{"formula": "Nd2HgO4", "sg": "C2/m", "xc": "DFT (r2SCAN)", "ratio of bulk to shear moduli (K/G)": 2.42, "longitudinal sound velocity [km/s]": 4.64, "transverse elastic wave velocity v_t [km/s]": 2.39, "mean sound velocity v_m [km/s]": 2.68, "Debye characteristic temperature [K]": 312, "minimum lattice thermal conductivity κ_min [W/(m·K)]": 0.80}
{"formula": "tetragonal Ba3Ru2O7", "sg": "I4/mmm", "xc": "DFT (r2SCAN)", "remark": "metallic, and in good metals electrons carry most of the heat", "ratio of bulk to shear moduli (K/G)": 1.97, "longitudinal sound velocity [km/s]": 5.68, "transverse elastic wave velocity v_t [km/s]": 3.13, "mean sound velocity v_m [km/s]": 3.48, "Debye characteristic temperature [K]": 427, "minimum lattice thermal conductivity κ_min [W/(m·K)]": 1.1}
{"formula": "triclinic C10H13BiCl2O2", "sg": "P-1", "xc": "r²SCAN+rVV10", "ratio of bulk to shear moduli (K/G)": 2.52, "longitudinal sound velocity [km/s]": 2.82, "transverse elastic wave velocity v_t [km/s]": 1.44, "mean sound velocity v_m [km/s]": 1.61, "Debye characteristic temperature [K]": 217, "minimum lattice thermal conductivity κ_min [W/(m·K)]": 0.65}
{"formula": "Y2ScZrSb4", "sg": "P2/m", "xc": "r²SCAN+rVV10", "remark": "metallic, and in good metals electrons carry most of the heat", "ratio of bulk to shear moduli (K/G)": 1.69, "longitudinal sound velocity [km/s]": 4.69, "transverse elastic wave velocity v_t [km/s]": 2.70, "mean sound velocity v_m [km/s]": 3.00, "Debye characteristic temperature [K]": 297, "minimum lattice thermal conductivity κ_min [W/(m·K)]": 0.62}
{"formula": "orthorhombic YbNiGa2", "sg": "Cmcm", "xc": "DFT (r2SCAN)", "remark": "metallic, and in good metals electrons carry most of the heat", "ratio of bulk to shear moduli (K/G)": 2.05, "longitudinal sound velocity [km/s]": 3.85, "transverse elastic wave velocity v_t [km/s]": 2.09, "mean sound velocity v_m [km/s]": 2.33, "Debye characteristic temperature [K]": 269, "minimum lattice thermal conductivity κ_min [W/(m·K)]": 0.67}
{"formula": "tetragonal DyRh2Ge2", "sg": "I4/mmm", "xc": "DFT (r2SCAN)", "remark": "metallic, and in good metals electrons carry most of the heat", "ratio of bulk to shear moduli (K/G)": 2.06, "longitudinal sound velocity [km/s]": 4.97, "transverse elastic wave velocity v_t [km/s]": 2.70, "mean sound velocity v_m [km/s]": 3.01, "Debye characteristic temperature [K]": 346, "minimum lattice thermal conductivity κ_min [W/(m·K)]": 0.86}
{"formula": "tetragonal Sr4Zn", "sg": "I4/mmm", "xc": "DFT (r2SCAN)", "remark": "metallic, and in good metals electrons carry most of the heat", "ratio of bulk to shear moduli (K/G)": 1.65, "longitudinal sound velocity [km/s]": 3.05, "transverse elastic wave velocity v_t [km/s]": 1.76, "mean sound velocity v_m [km/s]": 1.96, "Debye characteristic temperature [K]": 164, "minimum lattice thermal conductivity κ_min [W/(m·K)]": 0.29}
{"formula": "orthorhombic Zr2ZnC", "sg": "Cmcm", "xc": "DFT (r2SCAN)", "remark": "metallic, and in good metals electrons carry most of the heat", "ratio of bulk to shear moduli (K/G)": 2.07, "longitudinal sound velocity [km/s]": 5.78, "transverse elastic wave velocity v_t [km/s]": 3.13, "mean sound velocity v_m [km/s]": 3.49, "Debye characteristic temperature [K]": 410, "minimum lattice thermal conductivity κ_min [W/(m·K)]": 1.0}
{"formula": "tetragonal LiEuPS4", "sg": "I41/acd", "xc": "DFT (r2SCAN)", "ratio of bulk to shear moduli (K/G)": 1.84, "longitudinal sound velocity [km/s]": 3.91, "transverse elastic wave velocity v_t [km/s]": 2.19, "mean sound velocity v_m [km/s]": 2.44, "Debye characteristic temperature [K]": 254, "minimum lattice thermal conductivity κ_min [W/(m·K)]": 0.57}
{"formula": "tetragonal TiMnPd2", "sg": "I4/mmm", "xc": "DFT (r2SCAN)", "remark": "metallic, and in good metals electrons carry most of the heat", "ratio of bulk to shear moduli (K/G)": 2.34, "longitudinal sound velocity [km/s]": 5.29, "transverse elastic wave velocity v_t [km/s]": 2.76, "mean sound velocity v_m [km/s]": 3.09, "Debye characteristic temperature [K]": 373, "minimum lattice thermal conductivity κ_min [W/(m·K)]": 0.99}
{"formula": "monoclinic Mn(H2PO4)2·2H2O", "sg": "P21/c", "xc": "r²SCAN+U+rVV10", "ratio of bulk to shear moduli (K/G)": 2.06, "longitudinal sound velocity [km/s]": 5.69, "transverse elastic wave velocity v_t [km/s]": 3.09, "mean sound velocity v_m [km/s]": 3.44, "Debye characteristic temperature [K]": 491, "minimum lattice thermal conductivity κ_min [W/(m·K)]": 1.5}
{"formula": "monoclinic MoP2O7", "sg": "P21", "xc": "r²SCAN+U", "ratio of bulk to shear moduli (K/G)": 1.85, "longitudinal sound velocity [km/s]": 5.93, "transverse elastic wave velocity v_t [km/s]": 3.33, "mean sound velocity v_m [km/s]": 3.70, "Debye characteristic temperature [K]": 460, "minimum lattice thermal conductivity κ_min [W/(m·K)]": 1.2}
{"formula": "triclinic Ba2MgV2Si4O14", "sg": "P1", "xc": "r²SCAN+U", "ratio of bulk to shear moduli (K/G)": 1.91, "longitudinal sound velocity [km/s]": 5.87, "transverse elastic wave velocity v_t [km/s]": 3.26, "mean sound velocity v_m [km/s]": 3.63, "Debye characteristic temperature [K]": 455, "minimum lattice thermal conductivity κ_min [W/(m·K)]": 1.2}
{"formula": "triclinic Li8Ta2O9", "sg": "P-1", "xc": "DFT (r2SCAN)", "ratio of bulk to shear moduli (K/G)": 1.48, "longitudinal sound velocity [km/s]": 6.31, "transverse elastic wave velocity v_t [km/s]": 3.76, "mean sound velocity v_m [km/s]": 4.17, "Debye characteristic temperature [K]": 586, "minimum lattice thermal conductivity κ_min [W/(m·K)]": 1.7}
{"formula": "orthorhombic FeTe2O5", "sg": "Pna21", "xc": "r²SCAN+U", "ratio of bulk to shear moduli (K/G)": 2.15, "longitudinal sound velocity [km/s]": 4.38, "transverse elastic wave velocity v_t [km/s]": 2.35, "mean sound velocity v_m [km/s]": 2.62, "Debye characteristic temperature [K]": 316, "minimum lattice thermal conductivity κ_min [W/(m·K)]": 0.83}
{"formula": "orthorhombic CaNi2O3(O2)", "sg": "Pmmn", "xc": "r²SCAN+U", "ratio of bulk to shear moduli (K/G)": 2.55, "longitudinal sound velocity [km/s]": 6.28, "transverse elastic wave velocity v_t [km/s]": 3.19, "mean sound velocity v_m [km/s]": 3.57, "Debye characteristic temperature [K]": 454, "minimum lattice thermal conductivity κ_min [W/(m·K)]": 1.3}